monoclinic Y6CN2S2 (space group C2/m) by r²SCAN → elastic shear modulus 71.0 GPa, elastic modulus (E) 174 GPa, transverse contraction ratio 0.22, calculated density 5.05 g/cm^3, inverse volume compressibility 105 GPa, universal anisotropy factor A_U 0.08
orthorhombic LuOs2Al10 (space group Cmcm) by r²SCAN → elastic shear modulus 79.0 GPa, elastic modulus (E) 198 GPa, transverse contraction ratio 0.25, calculated density 6.59 g/cm^3, inverse volume compressibility 132 GPa, universal anisotropy factor A_U 0.21
orthorhombic Tm6Fe2Al (space group Immm) by r²SCAN → elastic shear modulus 34 GPa, elastic modulus (E) 85 GPa
Zr2As3Se (space group P4mm) by GGA-PBEsol → elastic shear modulus 64 GPa, elastic modulus (E) 163 GPa